{"formula": "monoclinic ordered K1.5Li0.5NpSe3", "sg": "C2/m, no. 12", "xc": "r²SCAN+rVV10", "valence-band hole effective mass at an angle of 9° to a [m_e]": 21, "hole effective mass along b [m_e]": 23, "hole mass 9° off the ab-plane normal [m_e]": 44}
{"formula": "Na4CoRh3O8", "sg": "R-3m", "xc": "r²SCAN+U", "effective hole mass parallel to the ab plane [m_e]": 3.6, "hole mass parallel to the c-axis [m_e]": 5.9}
{"formula": "orthorhombic Ba3Sb2O", "sg": "Pbam, no. 55", "xc": "r²SCAN+rVV10", "hole mass parallel to the c-axis [m_e]": 0.43, "hole eff. mass (a direction) [m_e]": 1.5, "hole effective mass along b [m_e]": 2.1}
{"formula": "Bi2(SO4)3", "sg": "P21/c", "xc": "DFT (r2SCAN)", "hole effective mass along b [m_e]": 3.2, "hole eff. mass (15° from bc-plane normal) [m_e]": 4.5, "hole band mass in a direction inclined at 15° to [001] [m_e]": 14}